Compound	Symmetry	Theory	Remark	Most negative phonon frequency [cm^-1]	Highest lattice vibrational frequency [cm^-1]	Frequency of the highest longitudinal optical (LO) mode at the Γ point [cm^-1]
Cs2NaAl3F12	R-3m	DFT (r2SCAN)	has imaginary modes	-12	776	776